First-principles data

Formula	Symmetry	Functional	Calculated full band gap of the gapped spin channel [eV]
La3Ti4O12	Amm2, orthorhombic	r2SCAN+U	3.35
CaEuAuAs	F-43m, cubic	r2SCAN meta-GGA	0.68
CaW3O9	P2_1/m, monoclinic	r2SCAN+U	3.37
K2LiMnAs2	Ibam, orthorhombic	r2SCAN+rVV10	1.51
YMnS3	Pnma, orthorhombic	r2SCAN meta-GGA	1.54